Mn₃RhN antiperovskite by DFT (r2SCAN) -> permittivity at 633 nm (ε1) 1.6, permittivity at 633 nm (ε2) 20